{"formula": "MgZn2Se3 (110) surface", "sg": "Cmc21", "xc": "r²SCAN+rVV10", "surface energy [J/m²]": 0.52}
{"formula": "TlHClF", "sg": "Ima2", "case": "(211) surface", "xc": "r²SCAN+rVV10", "surface energy [J/m²]": 0.22}
{"formula": "HoRh2Si2", "sg": "I4/mmm", "case": "(101) surface, ending in half a plane of Ho over Rh", "xc": "r²SCAN", "surface energy [J/m²]": 2.14}
{"formula": "Ge2SnTe4 (110) surface", "sg": "C2/m", "case": "15.5 Å thick film", "xc": "HSE06", "remark": "doubtful: it includes the strain energy of another functional's geometry", "surface energy [J/m²]": 0.10}
{"formula": "Sc3SiSe (001) surface", "sg": "P21/m", "case": "15.1 Å thick film", "xc": "LDA", "remark": "doubtful: it includes the strain energy of another functional's geometry", "surface energy [J/m²]": 1.11}
{"formula": "Sc5Ge2Te2 (100) surface", "sg": "Cmce", "case": "Te termination above 2 Sc", "xc": "r²SCAN", "surface energy [J/m²]": 0.44}
{"formula": "In8BiAs7 (331) surface", "sg": "F-43m", "xc": "r²SCAN", "surface energy [J/m²]": 0.63}
{"formula": "ScInAl2O6", "sg": "Pna21", "case": "(112) surface", "xc": "r²SCAN", "surface energy [J/m²]": 1.45}
{"formula": "CuGePS (11-20) surface", "sg": "R3m", "case": "7.5 Å thick film", "xc": "PBEsol", "surface energy [J/m²]": 0.68}
{"formula": "CdSe", "sg": "P63mc", "case": "(10-10) surface, ending in half a plane of Cd2Se2 over CdSe", "xc": "r²SCAN+rVV10", "surface energy [J/m²]": 0.57}
{"formula": "YZnRhGe2 (100) surface", "sg": "I-4m2", "case": "8.0 Å thick film", "xc": "rMS-RPBEl", "remark": "doubtful: it includes the strain energy of another functional's geometry", "surface energy [J/m²]": 1.31}
{"formula": "CF4 (carbon tetrafluoride)", "sg": "C2/c", "case": "(11-2) face", "xc": "r²SCAN+rVV10", "surface energy [J/m²]": 0.10}
{"formula": "gamma-tantalum oxynitride (100) surface", "xc": "r²SCAN", "surface energy [J/m²]": 1.10}
{"formula": "Mg4GeS2 (211) surface", "sg": "Fd-3m", "xc": "r²SCAN", "surface energy [J/m²]": 0.45}
{"formula": "PbSe2 (lead diselenide)", "sg": "Pa-3", "case": "(110) face, 7.6 Å thick film", "xc": "r²SCAN", "surface energy [J/m²]": 0.33}
{"formula": "wolframite-type indium vanadate (001) surface", "case": "4.9 Å thick film", "xc": "PBEsol+U", "remark": "doubtful: it includes the strain energy of another functional's geometry", "surface energy [J/m²]": 0.91}
{"formula": "Zr3SiO8 (100) surface", "sg": "I-42m", "xc": "r²SCAN+rVV10", "surface energy [J/m²]": 1.74}
{"formula": "Ta4N5 (001) surface", "sg": "I4/m", "case": "Ta4N5 termination above Ta4N5", "xc": "r²SCAN", "surface energy [J/m²]": 1.53}
{"formula": "RbAsOF2 (001) surface", "sg": "P212121", "xc": "r²SCAN", "surface energy [J/m²]": 0.33}
{"formula": "BaGeMoO6 (010) surface", "sg": "Fddd", "xc": "r²SCAN", "surface energy [J/m²]": 0.61}
{"formula": "Na3VO4", "sg": "P63mc", "case": "(21-30) surface", "xc": "r²SCAN", "surface energy [J/m²]": 0.41}
{"formula": "Zr3Zn (100) surface", "sg": "Pm-3n", "case": "half a layer of Zr termination above Zr2Zn", "xc": "r²SCAN", "surface energy [J/m²]": 1.81}
{"formula": "K2NaCrH6 (110) surface", "sg": "Fm-3m", "case": "11.4 Å thick film", "xc": "r²SCAN", "surface energy [J/m²]": 0.51}
{"formula": "perovskite CaNbO3 (121) surface", "xc": "r²SCAN", "surface energy [J/m²]": 1.43}
{"formula": "Li2SnSe3 (010) surface", "sg": "Cc", "xc": "r²SCAN", "surface energy [J/m²]": 0.40}
{"formula": "Y6CuSe3S2 (010) surface", "sg": "C2/m", "case": "11.9 Å thick film", "xc": "PET-OMat-S (machine-learned potential)", "surface energy [J/m²]": 0.84}
{"formula": "YAg2 (001) surface", "sg": "I4/mmm", "case": "Ag termination above Y", "xc": "r²SCAN", "surface energy [J/m²]": 1.33}
{"formula": "Ca4Mg (110) surface", "sg": "I4/m", "case": "13.6 Å thick film", "xc": "PET-OMAD-S (machine-learned potential)", "surface energy [J/m²]": 0.42}
{"formula": "EuSi6 (001) surface", "sg": "Cmcm", "case": "half a layer of Eu termination above Si", "xc": "r²SCAN", "surface energy [J/m²]": 0.76}
{"formula": "Y2IrIn", "sg": "P4/mmm", "case": "(110) surface, 12.1 Å film", "xc": "SevenNet-0 (machine-learned potential)", "surface energy [J/m²]": 0.89}
{"formula": "inverse spinel nickel indium sulfide (110) surface", "sg": "Imma", "case": "half a layer of In termination above S", "xc": "r²SCAN", "surface energy [J/m²]": 0.61}
{"formula": "chalcopyrite CdSiAs2", "sg": "I-42d", "case": "(102) surface", "xc": "r²SCAN", "surface energy [J/m²]": 0.65}